Computed values

Within r2SCAN, ScMgGaAl (space group #47) is found to have an energy of formation of -0.42 eV/atom.
Within LDA, BaGa2SiN4 (space group I-42m) (remark: doubtful: it includes the strain energy of another functional's geometry) is found to have an energy of formation of -0.76 eV/atom.
ScAlCO (space group #166) was studied in HSE06, where its energy of formation equals -1.87 eV/atom.
Within r2SCAN+SOC, CuTa2W5 (space group #6) (remark: doubtful: it includes the strain energy of another functional's geometry) is found to have an energy of formation of 0.13 eV/atom.
Sn3CdS2Se2 (space group #166) was studied in r2SCAN-L (remark: doubtful: it includes the strain energy of another functional's geometry), where its energy of formation equals -0.47 eV/atom.
Within PET-OMat-S (machine-learned potential), MnCoPtAu (space group #47) (remark: not the ground state) is found to have an energy of formation of -0.10 eV/atom.
Within r2SCAN, Rb2SnPo2 (space group #72) is found to have an energy of formation of -0.71 eV/atom.
Within revPBE, Ti2GeC MAX phase (space group P63/mmc) is found to have an energy of formation of -0.79 eV/atom.
Within r2SCAN+U, K2CuP2O7 (space group #62) is found to have an energy of formation of -2.29 eV/atom.
Within r2SCAN, a random alloy of Al1.875As0.125O3 (space group R-3c) (remark: The semilocal gap was 0.10 eV narrower at other k-points than at the end members' valleys, so the gap is too wide by about that) is found to have an energy of formation of -3.11 eV/atom.
Within SevenNet-l3i5 (machine-learned potential), Au4Ag3 (space group I4/mmm) is found to have an energy of formation of -0.02 eV/atom.
Cu3(TeO3)2Br2 (space group C2/m) was studied in r2SCAN+U+rVV10, where its energy of formation equals -0.90 eV/atom.
Li4Zn2F9 (space group #165) was studied in r2SCAN, where its energy of formation equals -2.70 eV/atom.
Within r2SCAN, Zr5TaFe4 (space group #123) is found to have an energy of formation of 0.02 eV/atom.
Within r2SCAN, CaCuPuS3 (space group Cmcm) is found to have an energy of formation of -1.77 eV/atom.
Al5N3O3 (space group Pmm2) was studied in MS0, where its energy of formation equals -2.24 eV/atom.
MnRu2 (space group Cmcm) was studied in r2SCAN, where its energy of formation equals -0.05 eV/atom.
Within LDA, HfTiNi2Si2 (space group Amm2) (remark: doubtful: it includes the strain energy of another functional's geometry) is found to have an energy of formation of -0.38 eV/atom.
Ba8Bi5S (space group I-4) was studied in r2SCAN+rVV10, where its energy of formation equals -1.34 eV/atom.
Within r2SCAN+D4, AlBiO4 (space group #152) is found to have an energy of formation of -1.66 eV/atom.
CaV4CoInSi (space group #63) was studied in r2SCAN, where its energy of formation equals -0.37 eV/atom.
Within r2SCAN, AuP3 (space group #59) is found to have an energy of formation of -0.01 eV/atom.
BaSiN2 (space group #122) was studied in PET-MAD-S 1.6 (machine-learned potential), where its energy of formation equals -1.30 eV/atom.
CaCu2Ga2 (space group I4/mmm) was studied in r2SCAN, where its energy of formation equals -0.33 eV/atom.